Calculated properties

With MACE-MPA-0 (machine-learned potential), we obtain for Mo3NiSe8 (R-3, #148) a Hill shear modulus of 44.93 GPa, an aggregate Young's modulus Y (VRH) of 116.8 GPa, a C11 of 155.7 GPa, a C12 of 67.66 GPa, a C13 of 67.56 GPa and a C33 of 155.4 GPa.
Calculations on C14H10BrNS (P-1, #2) with r2SCAN+rVV10 yield a heat of formation of 0.02 eV/atom.
Calculations on CsLiHgSe2 (I-4m2) with MS1 yield a conduction-band effective mass of 0.19 m₀.
With HSE06 hybrid DFT, we obtain for YCsP2Se4S3 (C2, #5) a calculated minimum direct energy gap of 2.50 eV and a calculated band gap with SOC of 2.49 eV.
With MACE-MPA-0 (machine-learned potential), we obtain for Al3Co2Fe2Si (P4mm, #99) (m/n superlattice, m = 2, n = 2) a θD from the mean sound velocity of 635.9 K.
Calculations on valence-band holes in alpha-GaAgO2 with HSE06 with spin–orbit coupling yield a (S²σ/τ)_max at T = 300 K of 44 ×10¹⁰ W/(m K² s), a (S²σ/τ)_max at T = 600 K of 89 ×10¹⁰ W/(m K² s) and a (S²σ/τ)_max at T = 900 K of 120 ×10¹⁰ W/(m K² s).
With UppASD on a fit to orders in HSE06, we obtain for Sr3Fe2O5 (Cmmm) an AFM transition temperature T_N (as used in spin dynamics) of 306 K and a linewidth of the highest spin-wave mode at T = 300 K of 2.5 THz.
Calculations on Sr2Ni3PtSb4 (P-4m2) with r2SCAN meta-GGA yield a density of states at the Fermi level of 0.55 per eV per atom.
Calculations on SrMg3C4O12 (R32, #155) (at a temperature of 600 K) with r2SCAN meta-GGA yield a frequency at which the normalised accumulated lattice thermal conductivity for 100 nm crystallites reaches 50% of 100 cm^-1 and a frequency at which the normalised accumulated lattice thermal conductivity for 100 nm crystallites reaches 90% of 310 cm^-1.
Calculations on Pm-3m ZrRh3 (100) on P6_3mc InN (10-10) with r2SCAN+rVV10 (remark: this method failed a lab check: work of separation) yield a work of separation of 2.91 J/m^2.
Calculations on Cu2Hf (I4/mmm, #139) with rSCAN yield a calculated band gap of 0.00 eV.
Calculations on Bi4Sc5Te (I4/m, #87) with r2SCAN+rVV10 yield a volume per atom of 26.4 Å3/atom.